DFT results

GaZn<sub>2</sub>Ca<sub>3</sub> (P4/mmm)
functional: r²SCAN
unit cell volume: 146.1 Å³
number of atoms in the cell: 6
volume per atom: 24.35 Å³